We ran r2SCAN on BiNbNiSe3 (space group P2_1/m, no. 11) and found that its bulk resistivity times mean free path along the axis where the product is largest is 54.0 ×10⁻¹⁶ Ω m².
When BiSc2O2 (space group I4/mmm, no. 139) is calculated with r2SCAN, the magnetic moment is 0.00 Bohr magnetons per atom.
When Cs2TlPaF8 (space group I-4m2) is calculated with r2SCAN, the m_e* (DOS) is 46 m_e, the N_C (300 K) is 7.9e+21 per cm³, the energy offset of the second conduction band from the first is 0.00 eV, the effective mass of a hole (m*_h) is 4.4 m_e, the hole density-of-states effective mass is 6.8 m_e and the N_V (300 K) is 4.5e+20 per cm³.
We ran r2SCAN on In4GaP4As (space group I-4m2, no. 119) (pressure: 1 GPa) and found that its calculated band gap is 0.96 eV.
When Cs4CuP2 (space group R-3m, no. 166) is calculated with r2SCAN+rVV10, the spontaneous magnetization is 0.041 T and the spin polarization ratio at the Fermi level is -100 %.
We ran HSE06 on a random alloy of Y6W0.5Te0.5O12 (space group R-3) and found that its calculated band gap is 4.61 eV.
We ran r2SCAN+rVV10 on a (1 0 1) slab of In4Se3S2 (space group C2/m, no. 12) (top layer In4Se3S2, then In4Se3S2) and found that its Δz of surface S (positive away from the slab center) is 0.18 Å.
We ran r2SCAN+rVV10 with HSE06 band edges on Br_{i} in RbTi2Br9 (space group P2/c, no. 13) and found that its E_ZPL (hole capture, initial charge -1) is 2.00 eV, its Franck-Condon shift d_FC for capture of a hole by a center of charge -1 is 0.65 eV, its emission peak energy for radiative hole capture in charge state -1 is 1.35 eV and its emission bandwidth at 300 K for hole capture by a center of charge -1 is 0.44 eV.
We ran HSE06 on BiInS2 (space group C2/c, no. 15) and found that its calculated band gap is 0.00 eV.
When TiNbCu4 (space group Immm, no. 71) is calculated with r2SCAN, the Drude plasma frequency in the a direction is 3.5 eV, the Drude plasma frequency along b is 6.0 eV and the ω_p (E ∥ c) is 3.4 eV.
When CsFeCr2O8 (space group P-3, no. 147) is calculated with r2SCAN+U, the conduction-band effective mass is 3.00 m_e.
When Ba6AgN2 (space group C2/m, no. 12) is calculated with r2SCAN+rVV10, the spontaneous magnetization is 0.009 T and the spin polarization ratio at the Fermi level is -33 %.